DFT results

tetragonal Mn4AgAl3 [P4/mmm, tetragonal] by DFT-PBEsol → magnetic moment 0.00 μB/atom
orthorhombic nitrosonium tetrafluoroborate ((NO)(BF4)) [P212121, orthorhombic] by HSE06+D3 → magnetic moment 0.00 μB/atom
orthorhombic rubidium tetrachlorocuprate (Rb2CuCl4) [Cmce, orthorhombic] by PBE+D3 (remark: in its own antiferromagnetic order) → magnetic moment 0.00 μB/atom
tetragonal V5WFe4 [P4/mmm, tetragonal] by DFT-PBEsol (remark: doubtful) → magnetic moment 0.24 μB/atom
cubic ZnTeO4 [F-43m, cubic] by DFT (r2SCAN) → magnetic moment 0.00 μB/atom
orthorhombic antimony trioxide (Sb2O3) [Pccn, orthorhombic] by r²SCANh → magnetic moment 0.00 μB/atom
cubic Ba2MgNpO6 [Fm-3m, cubic] by DFT (r2SCAN) → magnetic moment 0.00 μB/atom
monoclinic Fe4Pt3CuNi [Cm, monoclinic] by DFT (r2SCAN) → magnetic moment 1.54 μB/atom
trigonal CrTeCl [P3m1, trigonal] by r²SCAN+rVV10 → magnetic moment 0.00 μB/atom
MnPd12Ag3 [P4/mmm] by DFT (r2SCAN) → magnetic moment 0.43 μB/atom
trigonal CaMn2As2 [P-3m1, trigonal] by DFT (LDA) (remark: not the ground state) → magnetic moment 1.61 μB/atom
tetragonal Sr2Mg12Sn7 [I4/mmm, tetragonal] by DFT (r2SCAN) → magnetic moment 0.00 μB/atom
monoclinic La3Ni2 [C2/m, monoclinic] by DFT (r2SCAN) → magnetic moment 0.07 μB/atom
Ba4CaCu3O9 [Pm-3n] by DFT (r2SCAN) → magnetic moment 0.00 μB/atom
PbMn3(CO3)4 [R32] by r²SCAN+U → magnetic moment 0.00 μB/atom
cubic La21V8C12Bi7 [Fm-3m, cubic] by DFT (r2SCAN) → magnetic moment 0.00 μB/atom